Computed values

Task: estimate the r²SCAN + spin-orbit coupling result for Al2 O6 Sr1 Te1 (space group C2/c).
Answer: VB spin splitting 0.00 meV, linear-in-k valence-band spin-splitting parameter 0.00 eV Å, spin splitting of the conduction band 0.00 meV and spin-splitting coefficient αCB 0.00 eV Å

Task: estimate the r²SCAN+U result for Cu5 O26 V6 Zn6 (space group P-1) (remark: with a line 91% as strong at 787 cm⁻¹).
Answer: frequency ω of the phonon with the highest infrared intensity 703 cm^-1

Task: estimate the DFT-LDA result for S2 Se4 Ta2 W1 (space group P3m1).
Answer: volume 20 A^3/atom

Q: What does r²SCAN+rVV10 shifted to the HSE06 gap give for Al1 S1 (space group P63/mmc)?
A: The calculated E_onset − Eg is 1.04 eV, the direct-transition absorption onset at α = 10 × 10⁴ cm⁻¹ is 3.42 eV, the absorption coefficient at 589 nm from direct transitions is 0.00 per μm and the theoretical maximum power conversion efficiency of a 0.5 μm thick solar cell from direct absorption is 1.8 %.

Task: estimate the r²SCAN+rVV10 with HSE06 band edges result for MgSiAs2 (101) covered by TiC (100) (remark: this method failed a lab check: a barrier's change between two metals on one substrate).
Answer: electron barrier height 0.59 eV and hole barrier height 1.17 eV

Q: What does r²SCAN+rVV10 give for CrV2Te6 (space group C2/m)?
A: The formation energy per atom is -0.4 eV atom⁻¹.

Task: estimate the r2SCAN meta-GGA result for Co1 Ru7 (space group Fm-3m) (-0.8% biaxial strain in the (001) plane).
Answer: crystallographic density Dx 12.19 g/cm^3, mean distance to the closest neighbouring atom 2.629 Å, minimum distance from Ru to its nearest neighbors 2.629 Å, first-shell Ru bond distance (max.) 2.649 Å and out-of-plane strain ε⊥ for the (001) orientation 0.715 %

Q: What does HSE06 hybrid DFT give for C4 Mo2 Si1 Ti1 (space group P3m1) (remark: without LO-TO splitting)?
A: The highest-frequency Γ mode without LO–TO splitting is 794 cm^-1.

Q: What does r2SCAN meta-GGA give for Pd1 Pt6 Ta1 (space group P4/mmm)?
A: The interband contribution to ε2 at 0.5 eV is 79, the interband contribution to ε2 at 0.75 eV is 60, the interband contribution to ε2 at 1 eV is 36, the interband contribution to ε2 at 1.25 eV is 30, the interband contribution to ε2 at 1.5 eV is 37 and the interband contribution to ε2 at 2 eV is 46.

Task: estimate the r²SCAN+rVV10 with HSE06 band edges result for MnF2 (110) grown on RuAl2 (111).
Answer: hole barrier from MnF2 into RuAl2 -3.29 eV and electron barrier from RuAl2 into MnF2 0.932 eV

Task: estimate the r²SCAN+rVV10 with HSE06 band edges result for 1L-HfS2/1L-SnSb2Te4 (remark: unreliable, as it has next to no gap).
Answer: electron barrier from SnSb2Te4 into HfS2 -0.255 eV

Task: estimate the r2SCAN meta-GGA result for Al1 Ge3 Ti2 (space group Amm2).
Answer: crystallographic density Dx 5.95 g/cm^3, energy above the lowest-energy combination of other phases -7 meV atom⁻¹, E_coh per atom 4.57 eV atom⁻¹ and N(EF) 0.30 per eV per atom

Task: estimate the r²SCAN+rVV10 result for Sr3P4 (100)/AlSb (100).
Answer: shortest distance across the interface 2.37 Å and interface dipole -0.49 eV

Task: estimate the revPBE+D3 result for Br3 Cs1 Mn1 (space group P63/mmc) (remark: D3 may have made this false).
Answer: isotropic shear modulus 7.14 GPa, isotropic Young's modulus 18.2 GPa, ν_iso 0.276, C11 24.7 GPa, C12 8.3 GPa and C13 4.9 GPa

Task: estimate the r2SCAN meta-GGA result for TiFeCoAl (space group F-43m).
Answer: averaged LO-phonon energy ELO 46 meV

Q: What does r2SCAN meta-GGA give for Li2SeO4 (space group R-3) (at 300 K)?
A: The lattice thermal conductivity along the a axis within a single 100 nm grain is 2.3 W/(m·K), the κL ∥ b (within one 100 nm grain) is 2.3 W/(m·K) and the lattice contribution to the thermal conductivity along c within one grain of size 100 nm is 3.9 W/(m·K).

Task: estimate the r2SCAN meta-GGA result for KAuO2 (space group Pmmm).
Answer: conduction-band effective mass 0.85 m₀

Task: estimate the HSE06 hybrid DFT result for holes trapped by the film itself in a-W25O75 (mean over sites) (remark: this method missed its lab check; a learned potential made the glass).
Answer: vertical charge transition level above the VBM, charge +1 to 0 2.89 eV and unrelaxed charge transition level, energy below E_CBM, +1 → 0 in the +1 geometry 0.88 eV

Task: estimate the r2SCAN meta-GGA result for Al1 Au2 Cu4 (space group I4/mmm).
Answer: interband contribution to ε2 at 0.5 eV 79, interband contribution to ε2 at 0.75 eV 58, interband contribution to ε2 at 1 eV 44, interband contribution to ε2 at 1.25 eV 25, interband contribution to ε2 at 1.5 eV 14 and interband contribution to ε2 at 2 eV 9.2

Q: What does MACE-MPA-0 (machine-learned potential) give for Br6 Cd1 Cs1 Sc1 (space group P312)?
A: The bulk modulus is 12 GPa.

Q: What does r2SCAN meta-GGA give for Al2 O1 Ti3 (space group P4132)?
A: The electron–phonon coupling constant λ is 0.33, the percentage of the electron-phonon coupling constant λ from the three lowest branches is 3 %, the SC transition temperature (Tc) is 0.00 K, the Tc^aniso is 0.14 K, the γ (with electron-phonon mass enhancement) is 8.7 mJ/(K² mol of formula units) and the density of states at the Fermi level for both spins is 0.46 per eV per atom.

Q: What does r²SCAN+rVV10 give for Cs3 F1 Te1 (space group Pm-3m)?
A: The formation energy per atom is -2.0 eV atom⁻¹.

Task: estimate the r2SCAN meta-GGA result for As1 Cu1 Te1 (space group Pnma).
Answer: Fermi-level density of states 0.18 per eV per atom

Q: What does r²SCAN+rVV10 give for Br4 Cd1 Mg1 (space group C2/m)?
A: The conduction-band effective mass is 0.35 m₀.